Compound & Symmetry & Functional & Result \\
\hline
CsGaSi7Te12 & P1 & PBEsol & cell volume (Z = 1) 922.7 Å³; volume per atom 43.94 Å³ \\
FeGa12 & Im-3 & PBEsol & cell volume 413.0 Å³; number of formula units Z 2; volume per atom 15.89 Å³ \\
MgCuP & #186 & LDA & cell volume (6 atoms) 86.46 Å³; volume per atom 14.41 Å³ \\
CaGa$_2$Al$_2$ & #129 & r2SCAN & cell volume (Z = 2) 200.8 Å³ \\
Y$_3$Sc$_2$In$_2$N$_7$ & #166 & r2SCAN & cell volume (hexagonal axes, 42 atoms) 550.8 Å³ \\
YScAl2N4 & P4/mmm & PET-OMat-S (machine-learned potential) & cell volume (Z = 1) 89.97 Å³ \\
ZrHf$_2$TiSe$_8$ & #21 & MACE-MPA-0 (machine-learned potential) & cell volume (24 atoms) 634.4 Å³; volume per atom 26.43 Å³ \\
Sc$_2$InGaN$_4$ & #46 & PBEsol & cell volume 441.2 Å³; number of formula units Z 4; volume per atom 13.79 Å³ \\